Q: What does rev-vdW-DF2 give for a sheet of SnPtS4 (P2/m) (2 layers)?
A: The cleavage energy is 0.4 J/m2.

Task: estimate the r2SCAN result for YNi4Cu (P63/mmc).
Answer: magnetic moment 0.2 μB/atom

Task: estimate the vdW-DF3-opt2 result for ErCl3 (P6_3/mcm, No. 193).
Answer: density 3.91 g/cm³ and energy above competing phases 80 meV/atom
Measurements on ErCl3 (monoclinic, C2/m) find a density of 3.77 g/cm³ (298 K, X-ray density).

Task: estimate the r2SCAN+rVV10 result for HI (P4_2/n, No. 86).
Answer: formation energy 0.0 eV/atom